{"formula": "I (constant pressure, 293 K)", "source": "experimental", "heat capacity [k_B per atom]": 3.5}